Simulation summary

When HfZr$_{2}$Au (P4$_{2}$/mmc) is calculated with r2SCAN meta-GGA, the magnetic moment per atom is 0.00 μB per atom.
When a sheet of Hf$_{2}$Sn$_{2}$S$_{3}$Se$_{5}$ (Cm) (2L) is calculated with PET-OMat-S+D3(BJ) (machine-learned potential), the energy of cleavage is 0.39 J m⁻².
When Li$_{2}$Cu$_{3}$Zn (R-3m) is calculated with r2SCAN meta-GGA, the calculated density is 5.42 g/cm3, the cohesive energy is 2.82 eV per atom and the total density of states (TDOS) at E$_{F}$ is 0.29 per eV per atom.
When CdO (Fm-3m) (+1.5% biaxial strain in the (111) plane) is calculated with PBE+D3(BJ), the energy difference ΔE with respect to the unstrained lattice is 3.515 meV/atom and the average in-plane stress (σ$_{xx}$ + σ$_{yy}$)/2 (tensile > 0) is 2.728 GPa.
When NiRuIr$_{2}$ (I4/mmm) is calculated with the learned potential PET-OMATPES, at its own relaxed structure and not DFT's, the MLIP-relaxed volume is 13.25 Å3/atom, the MLFF-predicted E$_{form}$ after MLFF relaxation is 0.025 eV per atom and the MLIP energy above competing phases (MLIP-relaxed structures) is 57 meV/atom.
When Rb2PtICl3 (Amm2) is calculated with PBEsol, with the gap widened to HSE06's, the optical dielectric constant ε$_{∞}$ with the gap opened to match HSE06 is 2.8 and the static relative permittivity ε$_{r}$ with the bandgap opened to match HSE06 is 5.3.
We ran r2SCAN meta-GGA on NiZn2 (Pnma) and found that its cell volume per atom is 12.3 Å3/atom.
We ran r2SCANh on NaY2NbO6 (R3) and found that its cell volume per atom is 13.4 Å3/atom.
We ran PET-MAD-S 1.6+D3(BJ) (machine-learned potential) on ordered Mg$_{0.5}$Cd$_{0.5}$Se (P3m1) and found that its directionally averaged lattice thermal conductivity κ$_{L}$ at room temperature is 7.862 W/m-K, its κ$_{L}$ (⊥ c, 300 K) is 8.197 W/m-K, its κ$_{ph}$ ∥ c at room temperature is 7.191 W/m-K and its isotropic average of the lattice thermal conductivity tensor at room temperature in the absence of isotopic disorder is 8.181 W/m-K.
When YNiSb (F-43m) is calculated with DFT (PBEsol), the K$_{0}$ is 101 GPa.
We ran r2SCAN meta-GGA on LiCaRh2In2 (P21/m) and found that its calculated density is 6.64 g/cm3, its formation energy ΔE$_{cp}$ relative to the most competing phases is 92 meV/atom, its cohesive energy is 3.66 eV per atom and its total density of states (TDOS) at E$_{F}$ is 0.39 per eV per atom.
When SiC (3C, F-43m) at ambient pressure is measured, a = 4.36 Å (298 K) and the density is 3.21 g/cm³. When beta-SiC (under 20 GPa pressure) is calculated with DFT (PBEsol), the cell length a is 4.245 Å, the calculated density is 3.482 g/cm3, the average nearest-neighbor distance is 1.838 Å, the minimum first-shell distance around C is 1.838 Å, the longest C bond length in the first coordination shell is 1.838 Å and the relative volume variation is -7.497 %.
When TlCrCl$_{3}$ (C2/c) is calculated with r2SCAN+U, the maximum altermagnetic splitting ΔE$_{max}$ is 0.10 eV, the average AM spin splitting is 0.032 eV and the energy by which the lowest altermagnetic ordering is favored over its best non-AM competitor is 0.0 meV per magnetic atom.
We ran r2SCAN meta-GGA on Na$_{2}$BaMnV$_{2}$O$_{8}$ (P-3) and found that its calculated density is 4.10 g/cm3, its formation energy ΔE$_{cp}$ relative to the most competing phases is -25 meV/atom and its cohesive energy is 5.46 eV per atom.
We ran r2SCAN+rVV10 on Rb2LiAgPo2 (P-4m2) and found that its calculated density is 5.69 g/cm3, its formation energy ΔE$_{cp}$ relative to the most competing phases is 5 meV/atom and its cohesive energy is 2.73 eV per atom.
When wurtzite ZnS (P63mc) (-2% biaxial strain in the (0001) plane) is calculated with CHGNet 0.3.0 (machine-learned potential), the energy difference ΔE with respect to the unstrained lattice is 5.856 meV/atom and the average in-plane stress (σ$_{xx}$ + σ$_{yy}$)/2 (tensile > 0) is -2.412 GPa.
When the Bi$_\text{Sb}^{0}$ defect (site 1 of 3) in a sheet of BiSb$_{3}$Se$_{6}$ (20 atoms per supercell) is calculated with DFT-LDA, the conduction band minimum below the vacuum level is 4.96 eV.
We ran HSEsol on Cs$_{2}$BaSnI$_{6}$ (P4/mmm) and found that its cell volume per atom is 53.0 Å3/atom.
We ran PET-OMat-S (machine-learned potential) on Zn$_{2}$HgSSe$_{2}$ (I-4m2) and found that its lowest ω$_{opt}$(Γ) (< 0 if imaginary) is 32.90 cm^-1, its directionally averaged lattice thermal conductivity κ$_{L}$ at room temperature is 1.764 W/m-K, its κ$_{L}$ (⊥ c, 300 K) is 2.100 W/m-K and its isotropic average of the lattice thermal conductivity tensor at room temperature in the absence of isotopic disorder is 1.788 W/m-K.
When RhCu$_{7}$Be$_{8}$ (Pm-3m) is calculated with r2SCAN meta-GGA, the magnetic moment per atom is 0.00 μB per atom.
Experimentally, Co2GeO4 (Fd-3m) has a Curie-Weiss temperature of 80 K (spinel). We ran r2SCAN+U fit to orders on Co2GeO4 (Fd-3m) (transition: Néel) and found that its θ$_{CW}$ (fit to energies of magnetic configurations) is 48 K.
When TiMo$_{3}$N$_{2}$ (Imm2) is calculated with PET-MAD-S 1.6 (machine-learned potential), the cell volume per atom is 11.9 Å3/atom.
We ran r2SCAN+rVV10 on LiO$_{2}$ (R-3m) and found that its calculated density is 2.44 g/cm3, its formation energy ΔE$_{cp}$ relative to the most competing phases is 31 meV/atom, its cohesive energy is 3.48 eV per atom and its total density of states (TDOS) at E$_{F}$ is 0.26 per eV per atom.
We ran DFT-LDA on VHfTaTe$_{6}$ (P3m1) and found that its calculated E$_{gap}$ is 0.00 eV.